Calculations on Pd₇Ti (space group Fm3̄m) with DFT (r2SCAN) yield a unit-cell volume of 475.7 Å³ and a number of formula units Z of 4. Calculations on Li4WO5 (space group I4) with hybrid DFT (HSE06) yield a unit-cell volume of 178.3 Å³ and a number of formula units Z of 2. Calculations on Ti₆SnGePt (space group P6̄) with PET-OMat-S (machine-learned potential) yield a unit-cell volume of 157.4 Å³ and a number of formula units Z of 1. Calculations on Mg4CdS5 (space group R3m) with PET-MAD-S 1.6 (machine-learned potential) yield a unit-cell volume (hexagonal axes) of 696.9 Å³ and a number of atoms in the cell of 30. With PET-OMat-S (machine-learned potential), we obtain for Hf2GeNbO8 (space group Amm2) a cell volume of 270.2 Å³, a number of atoms in the cell of 24 and a volume per atom of 11.26 Å³. Calculations on Ti (space group P6/mmm) with r2SCAN+rVV10 yield a unit cell volume of 50.63 Å³ and a number of atoms in the cell of 3. With PET-OMAD-S (machine-learned potential), we obtain for Al₂ScYP₄ (space group R3̄m) a conventional cell volume (hexagonal axes, 48 atoms) of 862.6 Å³. With r2SCAN+D4, we obtain for Al₃Bi₅Br₁₂ (space group R32) a cell volume (hexagonal axes) of 2240 Å³ and a number of formula units Z of 3. With DFT (r2SCAN), we obtain for GaPr (space group Cmcm) a unit cell volume (8 atoms) of 215.8 Å³. Calculations on Ag₄P₃ (space group P2₁/m) with r2SCAN+rVV10 yield a conventional cell volume of 1022 Å³ and a number of formula units Z of 8. With r2SCAN+SOC, we obtain for YTi2Ir2 (space group Fmmm) a cell volume (Z = 4) of 383.1 Å³. With hybrid DFT (HSE06), we obtain for PtRu₆Rh (space group P6̄m2) a volume of the unit cell of 107.4 Å³ and a number of atoms in the cell of 8. With GFN1-xTB (tight binding), we obtain for Co4NiSi10 (space group R-3m) a conventional cell volume (hexagonal axes) of 623.7 Å³ and a number of formula units Z of 3. Calculations on TaNbC2 (space group P-3m1) with DFT (r2SCAN) yield a cell volume of 47.16 Å³ and a number of atoms in the cell of 4. With PET-OMat-S (machine-learned potential), we obtain for Nb₃TaTi₂ (space group P1̄) a unit cell volume of 214.8 Å³ and a number of formula units Z of 2. Calculations on BiZnCs (space group P6₃/mmc) with r2SCAN+rVV10 yield a unit-cell volume (Z = 2) of 229.1 Å³.